First-principles data

When MgCu2Zn3 (P6/mmm) is calculated with PBEsol, the unit cell volume is 87.47 Å³ and the number of atoms in the cell is 6.

We ran BEEF-vdW on AgPt₃Si₆ (R-3m, No. 166) and found that its unit-cell volume (hexagonal axes, 30 atoms) is 515.3 Å³.

When LuAg3Br6 (P321) is calculated with r2SCAN+rVV10, the conventional cell volume is 811.2 Å³ and the number of atoms in the cell is 30.

When GaAuBi2 (R3m) is calculated with vdW-DF3-opt1, the unit cell volume (hexagonal axes) is 383.1 Å³, the number of atoms in the cell is 12 and the volume per atom is 31.92 Å³.

We ran PBE on cadmium carbodiimide (CdCN₂) (R-3m, No. 166) and found that its cell volume (hexagonal axes) is 164.2 Å³, its number of atoms in the cell is 12 and its volume per atom is 13.68 Å³.

When ordered AlSb₀.₈As₀.₂ (I-4, No. 82) is calculated with PBEsol, the unit cell volume (20 atoms) is 555.6 Å³.

We ran PBEsol on Cd2Zn3S2Te3 (Cm) and found that its unit cell volume (20 atoms) is 532.8 Å³.

We ran PBEsol on MnSi₂W (Amm2, No. 38) and found that its cell volume V (Z = 2) is 103.6 Å³.

We ran PBE on SrFe9Ge4 (I4/mcm) and found that its volume of the unit cell is 789.0 Å³ and its number of atoms in the cell is 56.

When Al₂Ga₂InSb₅ (R3m, No. 160) is calculated with MACE-MPA-0+D3(BJ) (machine-learned potential), the volume of the unit cell (hexagonal axes) is 896.8 Å³ and the number of formula units Z is 3.

We ran PBE on orthorhombic perovskite NbO₃Sr and found that its cell volume (20 atoms) is 266.4 Å³ and its volume per atom is 13.32 Å³.

We ran r2SCAN+rVV10 on CuPdSc (Cmcm, No. 63) and found that its cell volume is 193.1 Å³, its number of formula units Z is 4 and its volume per atom is 16.09 Å³.

We ran PBEsol on F₃K₂Na (I4/mmm, No. 139) and found that its unit cell volume (12 atoms) is 202.4 Å³.

When FeZn5O6 (Cm) is calculated with r²SCAN, the volume of the conventional unit cell is 286.0 Å³ and the number of atoms in the cell is 24.

When ferric selenide (Fe₂Se₃) (Cmcm, No. 63) is calculated with r²SCAN, the cell volume V (20 atoms) is 510.8 Å³.

We ran HSE06 on PtAu3Al8 (Pm-3m) and found that its unit cell volume (12 atoms) is 215.6 Å³.

We ran r²SCAN on NaORb (P4/nmm, No. 129) and found that its unit cell volume (6 atoms) is 106.8 Å³.

When Bi4Te3 (C2/m) is calculated with GFN1-xTB (tight binding), the cell volume is 439.1 Å³, the number of atoms in the cell is 14 and the volume per atom is 31.36 Å³.

We ran LDA on HfNTi₂ (Cmmm, No. 65) and found that its unit cell volume (Z = 2) is 112.4 Å³.

When B2NP (P3m1) is calculated with MACE-MPA-0 (machine-learned potential), the volume of the conventional unit cell (4 atoms) is 36.26 Å³.

We ran PBEsol on NiSc (Pm-3m, No. 221) and found that its volume of the conventional unit cell is 30.48 Å³ and its number of formula units Z is 1.

We ran GFN1-xTB (tight binding) on CdPb₆STe₆ (R3m, No. 160) and found that its unit cell volume (hexagonal axes) is 1217 Å³, its number of atoms in the cell is 42 and its volume per atom is 28.96 Å³.

We ran r²SCAN on cobalt metagermanate (CoGeO₃) (Cmcm, No. 63) (remark: not the ground state) and found that its unit cell volume (Z = 4) is 188.6 Å³.

When Si₁₁Sn (P3m1, No. 156) is calculated with SevenNet-l3i5 (machine-learned potential), the cell volume V (Z = 1) is 258.3 Å³ and the volume per atom is 21.53 Å³.

We ran HSE06 on ordered CdS₀.₄Se₀.₆ (R3m, No. 160) and found that its unit cell volume (hexagonal axes, 30 atoms) is 826.5 Å³.

When Cu₂SSe (P3m1, No. 156) is calculated with r²SCAN, the unit cell volume is 74.36 Å³, the number of formula units Z is 1 and the volume per atom is 18.59 Å³.

When h-Al₂Ti is calculated with HSE06, the unit cell volume is 188.2 Å³, the number of atoms in the cell is 12 and the volume per atom is 15.68 Å³.

When Co₂Sc₂Ta (Cmmm, No. 65) is calculated with r²SCAN, the unit cell volume is 170.8 Å³ and the number of atoms in the cell is 10.

When lanthanum cobalt phosphide oxide (LaCoPO) (P4/nmm, No. 129) is calculated with r²SCAN, the cell volume V (8 atoms) is 130.8 Å³.

We ran MACE-MPA-0 (machine-learned potential) on Fe₂MnSi (Fm-3m, No. 225) and found that its volume of the unit cell is 173.7 Å³ and its number of atoms in the cell is 16.

When Br₄K₂NaRb (P2/m, No. 10) is calculated with HSE06, the cell volume V is 288.1 Å³ and the number of formula units Z is 1.

When AuC₂K (P4/mmm, No. 123) is calculated with r²SCAN, the unit-cell volume is 93.84 Å³, the number of formula units Z is 1 and the volume per atom is 23.46 Å³.